First-principles data

[r2SCAN+rVV10] CuTeSeI (space group P21/c, #14): net spin moment = 0.00 μB per atom
[r²SCAN] Ta4MoC4 (space group P4/nmm, #129): net spin moment = 0.00 μB per atom
[r²SCAN] Gd2GeO5 (space group P21/c) (remark: the magnetic order is undecided): net spin moment = 0.00 μB per atom
[r²SCAN] MnCu3Au3 (space group P63/m, #176): net spin moment = 0.00 μB per atom
[r2SCAN+rVV10] Ba8P5 (space group C2/m): net spin moment = 0.07 μB per atom
[r2SCAN+rVV10] Rb4Pa3USe8 (space group R-3m, #166): net spin moment = 0.00 μB per atom
[r²SCAN] Fe6Co4MnNi (space group C2/m, #12): net spin moment = 2.41 μB per atom
[HSEsol] delafossite CuScO2 (space group R-3m): net spin moment = 0.00 μB per atom
[r²SCAN] Cr2GeC MAX phase: net spin moment = 0.00 μB per atom
[r²SCAN] Y3GaN (space group Pm-3m, #221): net spin moment = 0.00 μB per atom
[r²SCAN] LaEu3V4O16 (space group C222, #21): net spin moment = 0.75 μB per atom
[r2SCAN+U] Ba2CuMoO6 (space group I4/mmm): net spin moment = 0.00 μB per atom